{"compound": "MgZr2Rh2", "space_group": "Immm", "method": "r2SCAN", "formation enthalpy [eV/atom]": -0.65}
{"compound": "Co8O2(TeO6)(AsO4)2", "space_group": "P2_1/c", "method": "r²SCAN+U", "hull distance [meV per atom]": 0.0, "crystallographic density Dx [g/cm^3]": 5.49, "DFT+SOC formation energy [eV/atom]": -1.373}
{"compound": "lanthanum silver selenide (La6AgSe5)", "space_group": "C2/m", "method": "r²SCAN+rVV10", "principal component of the electric field gradient at the silver site [×10²¹ V/m²]": -0.92, "ηQ(Ag)": 0.75}
{"compound": "strontium palladium aluminum silicide (Sr2PdAl4Si3)", "space_group": "P-4m2", "method": "r2SCAN", "position of the reflectivity dip [nm]": 520, "dip reflectance [%]": 46}